Computed values

According to DFT (r2SCAN), Ba4Cu3SnO9 (barium copper tin oxide) (space group Pm-3n, no. 223) has a valence-band separation Ev1 − Ev2 within the VBM spin channel of 0.00 eV. According to DFT (r2SCAN), HfSb (hafnium antimonide) (space group P213, no. 198) has a plasma frequency ωp of 4.1 eV, an rms electron speed at EF of 0.60 ×10⁶ m/s, a DOS at EF summed over both spin channels of 0.40 per eV per atom, an electron–phonon coupling constant λ of 0.31, a transport electron-phonon coupling constant of 0.31 and a phonon energy ħω where cumulative λtr(ω) reaches λtr/2 of 14 meV. At the r2SCAN with HSE06 band edges level, a missing Be atom in BeAg2SiS4 (space group I-4, no. 82) (remark: further charges may be stable) shows a no. of unpaired electrons for defect charge +2 of 0.00, a no. of unpaired electrons for defect charge +1 of 1, a no. of unpaired electrons for defect charge 0 of 0.00 and a no. of unpaired electrons for defect charge -2 of 0.00. At the r2SCAN with hybrid band edges level, 4H-SiC covered by Nb0.9Zr0.1O2.45 (remark: a learned potential made the glass) shows a valence band offset (barrier for holes) of 2.40 eV.